Calculations on Zr4N3 (C2/m, monoclinic) with DFT (PBEsol) yield a unit cell volume (14 atoms) of 189.6 Å³ and a volume per atom of 13.54 Å³. With r2SCAN meta-GGA, we obtain for CsBa7Ir12O36(O2) (P1) a unit cell volume (Z = 1) of 852.6 Å³. With r2SCAN meta-GGA, we obtain for RbTlAgF3 (P21/m, monoclinic) a unit cell volume (12 atoms) of 218.2 Å³. With r2SCAN meta-GGA, we obtain for InPd4Bi3 (Imm2) a unit cell volume (16 atoms) of 350.6 Å³ and a volume per atom of 21.91 Å³. With DFT (PBEsol), we obtain for InGa2N3 (Cmc21, orthorhombic) a unit cell volume of 301.9 Å³, a number of formula units Z of 4 and a volume per atom of 12.58 Å³. With HSE06 hybrid DFT, we obtain for HfVSi2O7 (C2) a unit cell volume of 256.4 Å³ and a number of formula units Z of 2. Calculations on Ga2SeSTe (Cc) with r2SCAN meta-GGA yield a unit cell volume (20 atoms) of 551.5 Å³. Calculations on ordered Cd0.75Zn0.25S0.5Se0.5 (Cm, monoclinic) with Stillinger-Weber (force field) yield a unit cell volume of 399.4 Å³ and a number of atoms in the cell of 16. Calculations on wurtzite AlAs (P63mc) with revPBE+D3(BJ) yield a unit cell volume (4 atoms) of 88.78 Å³. With vdW-DF2, we obtain for CoV (Pm-3m, cubic) a unit cell volume (2 atoms) of 25.63 Å³ and a volume per atom of 12.81 Å³. Calculations on AuCu3O2 (R-3m, rhombohedral) with DFT (PBEsol) yield a unit cell volume (hexagonal axes) of 247.1 Å³ and a number of atoms in the cell of 18. With DFT (PBEsol), we obtain for Ti6RuTeSe (P-62c) a unit cell volume of 297.3 Å³, a number of atoms in the cell of 18 and a volume per atom of 16.52 Å³. Calculations on Pb2ZrTiO6 (Pmm2) with MACE-MPA-0+D3(BJ) (machine-learned potential) yield a unit cell volume (10 atoms) of 140.3 Å³ and a volume per atom of 14.03 Å³. With DFT (PBE), we obtain for BaSb2O6 (P-31m, trigonal) a unit cell volume of 146.6 Å³ and a number of atoms in the cell of 9. Calculations on VIrZn2 (F-43m, cubic) with r2SCAN meta-GGA yield a unit cell volume (Z = 4) of 216.0 Å³. With DFT (PBEsol), we obtain for SnHg5SeTe5 (Pm) a unit cell volume of 324.4 Å³, a number of formula units Z of 1 and a volume per atom of 27.03 Å³. With r2SCAN meta-GGA, we obtain for InBAsSb (P3m1, trigonal) a unit cell volume (Z = 1) of 91.91 Å³. With DFT (PBE), we obtain for monoclinic LiBaPO4 a unit cell volume of 404.6 Å³ and a number of formula units Z of 4. With DFT (PBEsol), we obtain for alpha-Ti (P63/mmc) a unit cell volume (2 atoms) of 33.37 Å³. Calculations on ordered In0.4Ga0.6As0.8Sb0.2 (Cm, monoclinic) with DFT (PBEsol) yield a unit cell volume of 519.1 Å³ and a number of atoms in the cell of 20. With HISS, we obtain for Tl2NiCl5 (I4mm) a unit cell volume of 462.5 Å³, a number of formula units Z of 2 and a volume per atom of 28.91 Å³. With HSE06 hybrid DFT, we obtain for YAuAgAl (F-43m) a unit cell volume (16 atoms) of 314.5 Å³. With MACE-MPA-0 (machine-learned potential), we obtain for MgCdZn4O6 (Cm, monoclinic) a unit cell volume (24 atoms) of 312.5 Å³ and a volume per atom of 13.02 Å³. Calculations on Sb2S3 (C2/m, monoclinic) with r²SCAN+D3(BJ) yield a unit cell volume of 507.3 Å³ and a number of atoms in the cell of 20.